Q: What does r²SCAN give for Ti3Co2Ir (P-3m1)?
A: The volume of the unit cell (12 atoms) is 167.5 Å³.

Task: estimate the HSE result for yavapaiite-type BaHf(PO₄)₂.
Answer: conventional cell volume (24 atoms) 362.4 Å³ and volume per atom 15.10 Å³

Task: estimate the r²SCAN result for orthorhombic intermetallic Hf₂Zr₂In (#65).
Answer: unit cell volume 443.0 Å³ and number of atoms in the cell 20

Q: What does LDA give for alpha-magnesium chloride?
A: The unit cell volume (hexagonal axes, Z = 3) is 187.9 Å³.

Q: What does AM05 give for cubic intermetallic IrRhZnGa (#216)?
A: The unit-cell volume is 212.9 Å³, the number of atoms in the cell is 16 and the volume per atom is 13.31 Å³.

Task: estimate the rev-vdW-DF2 result for monoclinic WMo₂NbTe₈ (tungsten molybdenum niobium telluride) (#6).
Answer: volume of the conventional unit cell (Z = 1) 316.2 Å³

Q: What does PET-OMat-S (machine-learned potential) give for orthorhombic intermetallic LaBi₂ (#64)?
A: The unit cell volume is 804.6 Å³ and the number of formula units Z is 8.

Task: estimate the r²SCAN result for trigonal MnPdGe₂ (manganese palladium germanide) (#157).
Answer: unit cell volume (Z = 18) 1242 Å³

Q: What does GGA-PBEsol give for cubic gadolinium hexaboride (#221)?
A: The unit cell volume (7 atoms) is 68.32 Å³ and the volume per atom is 9.760 Å³.

Q: What does LDA give for orthorhombic Sc₂InN₃ (scandium indium nitride) (#71)?
A: The unit cell volume is 135.4 Å³ and the number of atoms in the cell is 12.

Q: What does r²SCAN give for Nb8Ni3Ru (C2/m)?
A: The volume of the unit cell (Z = 2) is 378.1 Å³.

Task: estimate the r²SCAN result for orthorhombic intermetallic TaV₃Pt₁₂ (#42).
Answer: unit cell volume (Z = 4) 954.6 Å³ and volume per atom 14.92 Å³

Q: What does r²SCAN give for orthorhombic intermetallic HfZr (#51)?
A: The cell volume V (4 atoms) is 91.68 Å³.

Q: What does r2SCAN+rVV10 give for monoclinic Na₂TlCeSe₄ (sodium thallium cerium selenide) (#10)?
A: The unit-cell volume (8 atoms) is 209.0 Å³.

Q: What does HSE give for Ba2Ra4As3I3 (P-1)?
A: The volume of the unit cell (12 atoms) is 537.6 Å³.

Q: What does HSE give for rhombohedral intermetallic RbK₂Cu₃Bi₂ (#166)?
A: The unit cell volume (hexagonal axes) is 748.3 Å³, the number of atoms in the cell is 24 and the volume per atom is 31.18 Å³.

Task: estimate the SevenNet-l3i5 (machine-learned potential) result for monoclinic CsTlIn₂I₄ (cesium thallium indium iodide) (#10).
Answer: cell volume (Z = 1) 383.2 Å³

Task: estimate the HSE result for orthorhombic strontium stannate (#62).
Answer: unit cell volume 263.8 Å³, number of formula units Z 4 and volume per atom 13.19 Å³

Q: What does PET-MAD-S 1.6 (machine-learned potential) give for tetragonal Hg₄STe₃ (#115)?
A: The volume of the conventional unit cell is 264.2 Å³ and the number of formula units Z is 1.

Task: estimate the HSE result for Li4AlGa3Se8 (I-4m2).
Answer: volume of the conventional unit cell (32 atoms) 737.6 Å³

Q: What does r²SCAN give for tetragonal KCuVO₄ (potassium copper vanadium oxide) (#82)?
A: The unit-cell volume (14 atoms) is 218.7 Å³.

Q: What does r²SCAN give for PdPt2Au (C2/m)?
A: The volume of the unit cell is 502.7 Å³ and the number of atoms in the cell is 32.

Task: estimate the GGA-PBEsol result for tetragonal Mg₅ZnSe (magnesium zinc selenide) (#123).
Answer: cell volume 151.8 Å³ and number of formula units Z 1

Task: estimate the r²SCAN result for cubic PbNbO₃ (lead niobium oxide) (#221).
Answer: conventional cell volume 66.84 Å³ and number of formula units Z 1